## CuMnCl$_{4}$ in I$\bar{4}$
DFT (r2SCAN) results
volume of the conventional unit cell (12 atoms): 327.8 Å³

## K$_{2}$AuGaCl$_{6}$ in Fm$\bar{3}$m
DFT (r2SCAN) results
volume of the conventional unit cell: 1031 Å³
number of formula units Z: 4

## CrFePtPd in Pmm2
rSCAN results
volume of the conventional unit cell (Z = 1): 56.78 Å³

## rock-salt PbTe in Fm-3m
DFT (PBE) results
volume of the conventional unit cell: 287.1 Å³
number of atoms in the cell: 8

## Cs2MgGeTe4 in C2/c
r2SCAN+rVV10 results
volume of the conventional unit cell: 2616 Å³
number of atoms in the cell: 64

## fcc copper
TPSS results
volume of the conventional unit cell (4 atoms): 45.64 Å³

## MnFeCo$_{3}$Pd$_{3}$ in Pmmm
PET-OMat-S (machine-learned potential) results
volume of the conventional unit cell (Z = 1): 104.5 Å³

## TaNb$_{3}$C$_{2}$N$_{2}$ in C2/m
AM05 results
volume of the conventional unit cell (16 atoms): 172.5 Å³

## Cd$_{3}$Sn$_{2}$SeTe$_{4}$ in Imm2
DFT (PBEsol) results
volume of the conventional unit cell (20 atoms): 552.2 Å³

## YCuPb in P63/mmc
SevenNet-0 (machine-learned potential) results
volume of the conventional unit cell (Z = 2): 136.8 Å³

## Be2SiO4 in R-3
r2SCAN+rVV10 results
volume of the conventional unit cell (hexagonal axes): 1104 Å³
number of atoms in the cell: 126

## La$_{2}$YNi$_{2}$B$_{2}$N$_{3}$ in I4/mmm
r2SCAN+rVV10 results
volume of the conventional unit cell: 265.3 Å³
number of atoms in the cell: 20

## CaSiF6 (calcium silicofluoride) in Cmc21
DFT (r2SCAN) results
volume of the conventional unit cell: 380.2 Å³
number of formula units Z: 4

## CoNiSi4 in P4/mmm
DFT (PBE) results
volume of the conventional unit cell (6 atoms): 77.97 Å³

## K$_{2}$Ba$_{3}$HgAs$_{2}$S$_{2}$ in P$\bar{3}$m1
DFT (r2SCAN) results
volume of the conventional unit cell (10 atoms): 338.7 Å³

## Na$_{4}$Ni$_{5}$O$_{10}$ in P$\bar{1}$
r2SCAN+U+rVV10 results
volume of the conventional unit cell (19 atoms): 190.6 Å³
volume per atom: 10.03 Å³

## NaPdAg in Imma
DFT (r2SCAN) results
volume of the conventional unit cell: 231.1 Å³
number of formula units Z: 4

## Ac$_{3}$AlN in P4/mbm
DFT (r2SCAN) results
volume of the conventional unit cell (10 atoms): 300.9 Å³

## YAlSe$_{3}$ in Cmc2$_{1}$
rev-vdW-DF2 results
volume of the conventional unit cell (20 atoms): 549.6 Å³

## Ag$_{2}$CdSiS$_{4}$ in Pc
DFT (r2SCAN) results
volume of the conventional unit cell: 357.1 Å³
number of formula units Z: 2
volume per atom: 22.32 Å³

## Sc2Al2C3 in R-3m
DFT (r2SCAN) results
volume of the conventional unit cell (hexagonal axes): 252.8 Å³
number of formula units Z: 3

## Mg2TiGa in P4/mmm
DFT (r2SCAN) results
volume of the conventional unit cell (Z = 1): 71.96 Å³

## Rh3PtIn4 in I4/mmm
DFT (r2SCAN) results
volume of the conventional unit cell: 268.2 Å³
number of atoms in the cell: 16

## Y6SbO12 in R-3
DFT (PBEsol) results
volume of the conventional unit cell (hexagonal axes, Z = 3): 762.2 Å³
volume per atom: 13.37 Å³

## LaFeO$_{2}$ in R$\bar{3}$m
r2SCAN+U results
volume of the conventional unit cell (hexagonal axes, Z = 6): 435.6 Å³
volume per atom: 18.15 Å³

## InU$_{3}$O$_{10}$ in P$\bar{1}$
r2SCAN+U results
volume of the conventional unit cell: 214.3 Å³
number of formula units Z: 1

## Rb2Ra2S2O in Cm
DFT (PBEsol) results
volume of the conventional unit cell: 522.8 Å³
number of formula units Z: 2
volume per atom: 37.34 Å³

## CH2PN in Cm
r2SCAN+D4 results
volume of the conventional unit cell (10 atoms): 165.5 Å³

## Li2TaNbO6 in R3
PET-OMat-S (machine-learned potential) results
volume of the conventional unit cell (hexagonal axes): 327.9 Å³
number of formula units Z: 3

## Li$_{3}$AsSe$_{4}$ in P$\bar{4}$3m
DFT (LDA) results
volume of the conventional unit cell: 178.4 Å³
number of atoms in the cell: 8

## BeSiP2 in I-42d
DFT (r2SCAN) results
volume of the conventional unit cell: 267.0 Å³
number of atoms in the cell: 16

## rock salt indium phosphide
DFT (PBE) results
volume of the conventional unit cell: 169.9 Å³
number of atoms in the cell: 8